Calculated properties

La₂Au₂S₅O (space group P1) by GGA-PBEsol → m_h* (harmonic average over directions) 1.488 m_e, G_Hill 17.34 GPa, VRH Young's modulus 47.63 GPa, highest Γ-point phonon frequency of the simulation cell 408.2 cm^-1, energy relative to the composition-weighted average of LaAuO₃ and LaAuS₃ in their P21/m forms 23.62 meV atom⁻¹, VRH Poisson's ratio 0.373
Rb₂SrSn₂S₄ (space group C2/m), under biaxial strain of +1% in the (001) plane by WC (remark: doubtful) → m_h* (harmonic average over directions) 0.586 m_e